DFT results

| crystal | symmetry | system | functional | remark | result |
|---|---|---|---|---|---|
| AgTe$_{2}$Se$_{4}$ | P-1 | - | r2SCAN+rVV10 | - | average atomic basin volume of silver from Bader analysis 18.9 Å^3; average atomic basin volume of tellurium from Bader analysis 24.9 Å^3; average atomic basin volume of selenium from Bader analysis 29.6 Å^3 |
| RbScSeS | Pm | (3+3) SL | DFT-HSE06 | doubtful | electron effective mass 0.72 m_0 |
| Li$_{4}$Ta$_{3}$NbO$_{12}$ | R3 | Co$_\text{Li}$ defect, 3a (0, 0, 0.75) | DFT-HSE06 | further charges may be stable | (+4/+3) level relative to the valence band maximum 0.01 eV; (+4/+3) level's depth below the conduction band minimum 5.17 eV; (+3/+2) level relative to the valence band maximum 0.90 eV; (+3/+2) level's depth below the conduction band minimum 4.29 eV; (+2/+1) level relative to the valence band maximum 1.82 eV; (+2/+1) level's depth below the conduction band minimum 3.36 eV |
| InS | P-6m2 | - | r2SCAN+rVV10 | - | elastic constant C$_{11}$ 82.2 GPa; elastic constant C$_{12}$ 29.6 GPa; elastic constant C$_{13}$ 13.7 GPa; elastic constant C$_{33}$ 34.2 GPa; elastic constant C$_{44}$ 11.0 GPa |
| MoVC | P2$_{1}$/m | - | PET-OMat-S (machine-learned potential) | - | compression modulus 226 GPa |
| CaScO(BO$_{3}$) | Pnma | - | DFT-r2SCAN | - | static ε$_{r}$ 13.1 |
| Cs$_{4}$Ca$_{3}$PuCl$_{12}$ | Im-3m | - | r2SCAN+U | - | μ_Pu 5.44 μ_B |
| SrCuGe | P6$_{3}$/mmc | -0.8% (11-20) biaxial strain | r2SCAN+D3(BJ)-ATM | - | theoretical energy gap 0.00 eV |
| LaAgZnF$_{6}$ | P4$_{2}$nm | - | DFT-r2SCAN | - | convex hull distance ΔE$_{hull}$ 128 meV atom⁻¹; cohesive energy 4.51 eV/atom; crystal density 4.91 g/cm^3 |
| CsAcF$_{4}$ | P4/mmm | - | r2SCAN shifted to the HSE06 gap | - | direct absorption onset at α = 1 μm⁻¹ 8.26 eV; theoretical energy difference ΔE (absorption onset minus band gap) 0.21 eV; direct absorption onset at α = 10 μm⁻¹ 9.63 eV; α at 589 nm (direct transitions only) 0.00 per μm; ideal solar cell efficiency for a 0.5 μm thick absorber with direct absorption only 0.0 % |
| Na$_{2}$TeO$_{4}$ (sodium tellurate) | I4/mmm | - | r2SCAN+D3(BJ) | - | minimum optical phonon frequency ω$_{min}$ at the Γ point (imaginary modes negative) 67.20 1/cm; relative permittivity ε$_{r}$ (electronic contribution, averaged over directions) 3.110; directionally averaged long-wavelength refractive index 1.764; refractive index difference n$_{e}$ − n$_{o}$ -0.103 |
| MnPd14Au | P4/mmm | Cd substituting for Pd (site 3 of 5), 1 in 28 | DFT-HSE06 | - | DOS near E$_{F}$ (about ±0.4 eV) 0.539 states/eV per atom; spin polarization near E$_{F}$ -56.47 %; largest local magnetic moment (spin contribution) 4.495 μ_B |
| Ba$_{3}$Se$_{4}$I$_{2}$ (1 1 0) surface | C2/c | terminated by Ba over Se and I, from the bulk band edges | r2SCAN+rVV10 | - | surface electron affinity (EA) 2.26 eV |
| Ti$_{12}$SnBi$_{3}$ | Pmmm | - | DFT-r2SCAN | - | Ti 3d projected DOS at the Fermi level (states/eV per Ti atom) 0.90; Sn 5s projected DOS at the Fermi level (states/eV per Sn atom) 0.007; Sn 5p projected DOS at the Fermi level (states/eV per Sn atom) 0.16; Bi 6s projected DOS at the Fermi level (states/eV per Bi atom) 0.005; Bi 6p projected DOS at the Fermi level (states/eV per Bi atom) 0.092 |
| R-3 CaSnO$_{3}$(01-12)/P6$_{3}$mc InN(10-10), coincidence cell 2 | - | - | r2SCAN+rVV10 | - | work of separation per unit area 1.40 J m⁻²; d$_{min}$ (film–substrate) 2.13 Å; dipole-induced potential shift at the interface -0.685 eV |
| La36W5O66(SO6) | P-1 | - | DFT-HSE06 | - | theoretical energy gap 4.15 eV |
| CaPtV$_{2}$O$_{8}$ | P-3m1 | - | DFT-r2SCAN | - | NN V–O separation 1.62 Å; NN Pt–O separation 1.97 Å; NN Ca–O separation 2.44 Å |
| CSe$_{2}$ (carbon diselenide) | P4$_{2}$/mnm | - | rev-vdW-DF2 | - | C11 6.54 GPa; C12 3.27 GPa; C13 6.24 GPa; C33 6.55 GPa; C44 3.09 GPa |
| Ag2AlGeS4 | I-4 | - | DFT-r2SCAN | - | net magnetization 0.00 Bohr magnetons per atom |
| Ba$_{2}$TbNbO$_{6}$ | I4/m | - | r2SCAN shifted to the HSE06 gap | 4f levels left out | direct absorption onset at α = 1 μm⁻¹ 4.78 eV; theoretical energy difference ΔE (absorption onset minus band gap) 0.18 eV; direct absorption onset at α = 10 μm⁻¹ 4.95 eV; α at 589 nm (direct transitions only) 0.00 per μm; ideal solar cell efficiency for a 0.5 μm thick absorber with direct absorption only 0.0 % |
| Na3MnH6 | R-3, no. 148 | (11-20) biaxial strain, ε∥ = -3.6%, ε⊥ = 0 | AM05 | - | theoretical energy gap 0.00 eV |
| HoAl$_{3}$C$_{3}$ | P6$_{3}$/mmc | - | DFT-r2SCAN | In frozen waves, with the same functional and other k-points, the mode nearest to the one at 13i cm⁻¹ lies at 5, so that frequency is doubtful | % change in a per 1% change in cell volume 0.32; percent c-axis strain at 1% volumetric strain 0.37 |
| cubic CsClO4 | F-43m | - | DFT-r2SCAN | - | Pugh's ratio B/G 1.90; longitudinal sound velocity v$_{L}$ 2.71 km/s; sound velocity v$_{T}$ (shear mode) 1.51 km/s; mean sound velocity v$_{m}$ 1.68 km/s; characteristic Debye temperature Θ 183 K; theoretical minimum κ$_{L}$ 0.43 W/m-K |
| Ru$_{5}$PdGa$_{6}$ | Immm | - | PBEsol+DMFT at 600 K with a fixed double counting, paramagnetic | - | theoretical paramagnetic-phase band gap from dynamical mean-field theory 0.0 eV; DMFT mass enhancement 1.17; Sommerfeld coefficient γ per formula unit from DMFT 15.7 mJ/(mol K²); largest unscreened (instantaneous) local moment along one axis within DMFT 1.44 μ_B; largest dynamically screened local magnetic moment along a single axis in the paramagnetic phase (DMFT) 0.11 μ_B |